First-principles data

tetragonal barium niobium oxide Ba2NbO4 (I4/mmm, tetragonal) by r2SCAN → G 55 GPa, Young modulus 143 GPa
Sr2IrO3 (Immm) by r2SCAN → G 68.1 GPa, Young modulus 172 GPa, Poisson's ratio 0.26, ρ_calc 7.59 g/cm^3, bulk modulus (K) 111 GPa, universal anisotropy index A^U 1.3
tetragonal Sc2V2Ge2N (I4/mmm, tetragonal) by r2SCAN → G 72.8 GPa, Young modulus 179 GPa, Poisson's ratio 0.23, ρ_calc 5.28 g/cm^3, bulk modulus (K) 111 GPa, universal anisotropy index A^U 0.22
chalcopyrite NaPN2 (I-42d) by r2SCAN+rVV10 → G 92 GPa, Young modulus 228 GPa
cubic strontium copper ruthenium oxide SrCu3Ru4O12 (Im-3, cubic) by r2SCAN → G 102 GPa, Young modulus 266 GPa, Poisson's ratio 0.31, ρ_calc 7.04 g/cm^3, bulk modulus (K) 234 GPa, universal anisotropy index A^U 0.31
Sr2FeO3F (P4/nmm) by r2SCAN+U → G 51.3 GPa, Young modulus 133 GPa, Poisson's ratio 0.30, ρ_calc 5.04 g/cm^3, bulk modulus (K) 109 GPa, universal anisotropy index A^U 0.31
hexagonal Ba2SrAg6 intermetallic (P6/mmm, hexagonal) by r2SCAN → G 16.6 GPa, Young modulus 43.4 GPa, Poisson's ratio 0.31, ρ_calc 6.47 g/cm^3, bulk modulus (K) 35.4 GPa, universal anisotropy index A^U 0.35
rhombohedral GaGeO2 (R-3m, rhombohedral) by r2SCAN → G 76 GPa, Young modulus 196 GPa
trigonal lithium cobalt nickel hydride LiCo3Ni4H2 (P-3m1, trigonal) by r2SCAN → G 77 GPa, Young modulus 201 GPa
trigonal Y2CI2 (P-3m1, trigonal) by r2SCAN+rVV10 → G 23.1 GPa, Young modulus 57.7 GPa, Poisson's ratio 0.25, ρ_calc 5.46 g/cm^3, bulk modulus (K) 33.4 GPa, universal anisotropy index A^U 3.4
hexagonal scandium niobium tin carbide ScNbSnC (P63mc, hexagonal) by r2SCAN → G 85.7 GPa, Young modulus 212 GPa, Poisson's ratio 0.24, ρ_calc 6.70 g/cm^3, bulk modulus (K) 135 GPa, universal anisotropy index A^U 0.00
orthorhombic CaRhIn4 intermetallic (Pmma, orthorhombic) by r2SCAN → G 38 GPa, Young modulus 97 GPa
triclinic TeSe3O (P1, triclinic) by r2SCAN+rVV10 → G 10.9 GPa, Young modulus 26.2 GPa, Poisson's ratio 0.21, ρ_calc 4.94 g/cm^3, bulk modulus (K) 14.3 GPa, universal anisotropy index A^U 1.2
tetragonal lanthanum scandium antimonide LaScSb (I4/mmm, tetragonal) by r2SCAN → G 34 GPa, Young modulus 85 GPa
tetragonal Ga6Al intermetallic (P4/mmm, tetragonal) by r2SCAN → G 5.9 GPa, Young modulus 17.1 GPa, Poisson's ratio 0.45, ρ_calc 5.84 g/cm^3, bulk modulus (K) 60.6 GPa, universal anisotropy index A^U 17
hexagonal In3Ta3O6(BO3)2 (P-62m, hexagonal) by r2SCAN → G 67.9 GPa, Young modulus 180 GPa, Poisson's ratio 0.33, ρ_calc 6.84 g/cm^3, bulk modulus (K) 173 GPa, universal anisotropy index A^U 1.5
rhombohedral hafnium vanadium molybdenum oxide HfV2MoO6 (R3, rhombohedral) by r2SCAN+U → G 68.3 GPa, Young modulus 183 GPa, Poisson's ratio 0.34, ρ_calc 6.88 g/cm^3, bulk modulus (K) 194 GPa, universal anisotropy index A^U 0.36
CuCo11O16 (P2/m) by r2SCAN+U → G 85.6 GPa, Young modulus 227 GPa, Poisson's ratio 0.32, ρ_calc 6.04 g/cm^3, bulk modulus (K) 216 GPa, universal anisotropy index A^U 0.47
VCoSi (Pnma) by r2SCAN → G 122 GPa, Young modulus 302 GPa, Poisson's ratio 0.24, ρ_calc 6.41 g/cm^3, bulk modulus (K) 192 GPa, universal anisotropy index A^U 0.45
hexagonal zirconium titanium aluminum antimonide Zr6Ti4Al3Sb3 (P-62m, hexagonal) by r2SCAN → G 67.0 GPa, Young modulus 169 GPa, Poisson's ratio 0.26, ρ_calc 6.19 g/cm^3, bulk modulus (K) 117 GPa, universal anisotropy index A^U 0.34
triclinic copper beryllium aluminum oxide Cu3Be4Al5O16 (P-1, triclinic) by r2SCAN+U → G 142 GPa, Young modulus 352 GPa
cubic V2WRu intermetallic (Fm-3m, cubic) by r2SCAN → G 128 GPa, Young modulus 332 GPa, Poisson's ratio 0.29, ρ_calc 11.6 g/cm^3, bulk modulus (K) 269 GPa, universal anisotropy index A^U 0.32
monoclinic calcium palladium nitride Ca6Pd2N (P21/c, monoclinic) by r2SCAN → G 17.3 GPa, Young modulus 44.8 GPa, Poisson's ratio 0.30, ρ_calc 3.26 g/cm^3, bulk modulus (K) 37.0 GPa, universal anisotropy index A^U 0.47
tetragonal barium beryllium nitride BaBe2N2 (I4/mcm, tetragonal) by r2SCAN → G 63.6 GPa, Young modulus 159 GPa, Poisson's ratio 0.25, ρ_calc 4.53 g/cm^3, bulk modulus (K) 97.4 GPa, universal anisotropy index A^U 1.7